DFT results

- Ba3GdRu2O9 (P63/mmc): DFT-r2SCAN net magnetic moment 0.00 μB/formula unit